Calculated properties

formula	symmetry	method	electron effective mass [mₑ]
Ag2HgSiSTe3	Cm	MVS	0.21